Calculated properties

At the HSE level, Sr3CaN2Cl2 (space group Cm) shows a total spin moment of 0.00 μB/formula unit. At the r2SCAN+rVV10 level, NaSi (space group #15) shows a total spin moment of 0.00 μB/formula unit.